DFT results

[r2SCAN] Rb2NaRhF6 (Fm-3m, No. 225): upper limit of the phonon spectrum = 566 cm^-1, maximum longitudinal phonon frequency at the Gamma point = 566 cm^-1, average phonon frequency ⟨ω⟩ = 233 cm^-1, Debye temperature from the mean phonon frequency = 446 K, width of the largest phonon bandgap = 207 cm^-1, ZPVE = 43.3 meV atom⁻¹
[r2SCAN+rVV10] hafnium nitride bromide (Pmmn, No. 59): upper limit of the phonon spectrum = 798 cm^-1, maximum longitudinal phonon frequency at the Gamma point = 703 cm^-1, average phonon frequency ⟨ω⟩ = 278 cm^-1, Debye temperature from the mean phonon frequency = 534 K, width of the largest phonon bandgap = 146 cm^-1, ZPVE = 51.8 meV atom⁻¹
[r2SCAN] CsIO3 (Pmn21): upper limit of the phonon spectrum = 808 cm^-1, maximum longitudinal phonon frequency at the Gamma point = 808 cm^-1, average phonon frequency ⟨ω⟩ = 273 cm^-1, Debye temperature from the mean phonon frequency = 524 K, width of the largest phonon bandgap = 376 cm^-1, ZPVE = 50.8 meV atom⁻¹
[r2SCAN+rVV10] RbAuTe (Pmma, No. 51): upper limit of the phonon spectrum = 208 cm^-1, maximum longitudinal phonon frequency at the Gamma point = 207 cm^-1, average phonon frequency ⟨ω⟩ = 81 cm^-1, Debye temperature from the mean phonon frequency = 155 K, width of the largest phonon bandgap = 0 cm^-1, ZPVE = 15.0 meV atom⁻¹
[r2SCAN] potassium pyrosulfate (C2/c, No. 15): upper limit of the phonon spectrum = 1343 cm^-1, maximum longitudinal phonon frequency at the Gamma point = 1343 cm^-1, average phonon frequency ⟨ω⟩ = 463 cm^-1, Debye temperature from the mean phonon frequency = 887 K, width of the largest phonon bandgap = 243 cm^-1, ZPVE = 86.0 meV atom⁻¹
[r2SCAN] scandium(III) selenide (Fddd, No. 70): upper limit of the phonon spectrum = 307 cm^-1, maximum longitudinal phonon frequency at the Gamma point = 306 cm^-1, average phonon frequency ⟨ω⟩ = 164 cm^-1, Debye temperature from the mean phonon frequency = 315 K, width of the largest phonon bandgap = 0 cm^-1, ZPVE = 30.5 meV atom⁻¹
[r2SCAN+rVV10] Sn3Se2S2 (C2/m, No. 12): upper limit of the phonon spectrum = 287 cm^-1, average phonon frequency ⟨ω⟩ = 149 cm^-1, Debye temperature from the mean phonon frequency = 286 K, width of the largest phonon bandgap = 0 cm^-1, ZPVE = 27.8 meV atom⁻¹, constant-volume specific heat (Cv, 298 K) = 0.286 kJ/(kg K)
[r2SCAN] Sr2Cu2TeO6Br2 (P2_1/c, No. 14): upper limit of the phonon spectrum = 702 cm^-1, average phonon frequency ⟨ω⟩ = 289 cm^-1, Debye temperature from the mean phonon frequency = 555 K, width of the largest phonon bandgap = 28 cm^-1, ZPVE = 53.8 meV atom⁻¹, constant-volume specific heat (Cv, 298 K) = 0.388 kJ/(kg K)